Mg2AuGaSe4 [I-42m] was studied in r2SCAN + spin-orbit coupling (remark: The undoped crystal's own electrons and holes change the coefficient by 10 μV/K or more up to 10¹⁸ per cm³ at 900 K, and the second set's often at heavier doping and lower temperature too. Those values hang on the gap, and on giving electrons and holes the same relaxation time. r2SCAN usually makes a gap too narrow. HSE06 gives these bands a gap of 1.85 eV), where its undoped conductivity over relaxation time (a, 900 K) equals 0.0045 ×10¹⁸ per Ω m s and its undoped conductivity over relaxation time (c, 900 K) equals 0.0038 ×10¹⁸ per Ω m s.
Within HSE06 + spin-orbit coupling, the AlSb–InAlAs (In content 68.75%) heterointerface on In0.6875Al0.3125As(001) is found to have an electron barrier from the first layer into the second of -0.763 eV, a hole barrier from the first layer into the second of 0.542 eV, a calculated first layer's gap of 1.202 eV and a calculated second layer's gap of 0.980 eV.
Within DFT (r2SCAN), Mn3Co4Ga [I4/mmm] is found to have a bulk modulus of 198 GPa.
Within r2SCAN+rVV10, CsAuTe [Pmma] is found to have an electron density of states mass of 0.46 m_e, an effective density of conduction states at 300 K of 7.9e+18 per cm³, a distance to the next conduction band of 0.56 eV, a hole mass of 0.76 m_e, a hole density of states mass of 0.73 m_e and an effective density of valence states at 300 K of 1.5e+19 per cm³.
Pd4Zn2InSn [P4/mmm] was studied in DFT (r2SCAN), where its plasma frequency equals 7.35 eV, its rms Fermi velocity equals 9.96 ×10⁵ m/s, its resistivity times mean free path equals 9.26 ×10⁻¹⁶ Ω m², its lowest plasma frequency equals 7.03 eV, its highest plasma frequency equals 7.50 eV and its resistivity times mean free path along best axis equals 8.92 ×10⁻¹⁶ Ω m².
Mg3In8 [C2/m] was studied in DFT (r2SCAN), where its elastic constant (C44) equals 11.8 GPa, its elastic constant (C55) equals 10.0 GPa, its elastic constant (C66) equals 10.0 GPa, its elastic constant (C15) equals 2.7 GPa, its elastic constant (C25) equals 0.5 GPa and its elastic constant (C35) equals -0.5 GPa.
Within r2SCAN+rVV10, HgIn4I2Br2 [C2/m] is found to have a mean electron effective mass of 0.42 m_e.
Sr3MnTiO7 [I4mm] was studied in r2SCAN+U, where its mean Bader charge (Sr) equals 1.60 e, its mean Bader charge (Mn) equals 2.00 e, its mean Bader charge (Ti) equals 2.36 e and its mean Bader charge (O) equals -1.31 e.
Pb2InBr5 [P21/c] was studied in r2SCAN+rVV10, where its field gradient Vzz (In) equals 2.10 ×10²¹ V/m², its field gradient's asymmetry (In) equals 0.92, its quadrupole coupling size (In) equals 39.3 MHz and its highest NQR line (In) equals 6.08 MHz.
Ba2Mn3CuGe4 [P4/nmm] was studied in DFT (r2SCAN), where its density equals 6.13 g/cm³, its energy above competing phases equals 11 meV/atom, its cohesive energy equals 3.77 eV/atom and its states at Fermi level equals 0.26 per eV per atom.
Within r2SCAN+rVV10, La6CoPt2Br3 [C2/m] is found to have a nearest neighbours (La–Co) of 2.76 Å, a nearest neighbours (La–Pt) of 2.92 Å and a nearest neighbours (La–Br) of 3.32 Å.
LaPt2Au [P4/mmm] was studied in DFT (r2SCAN), where its formation energy equals -0.79 eV/atom.